DFT results

DFT (r2SCAN) predicts that Y₆C₄Te [Cmcm, No. 63] has a Fermi-level DOS including spin-orbit effects of 0.22 per eV per atom. DFT (r2SCAN) gives CaAuZn₂ [Cmcm, No. 63] a Fermi-level DOS including spin-orbit effects of 0.45 per eV per atom.